Compound  Symmetry  Functional  Result
Ca2O4Sn  Cmce, no. 64  DFT-r2SCAN  E above hull 79 meV per atom; cohesive energy (E_coh) 5.34 eV per atom; volumetric mass density 4.60 g cm⁻³; formation energy with SOC -2.650 eV per atom
Au2In5Sn3  P1, no. 1  PET-OMat-S (machine-learned potential)  transverse acoustic velocity vT in polycrystalline form 1.086 km s⁻¹; Debye characteristic temperature from elastic data 123.6 K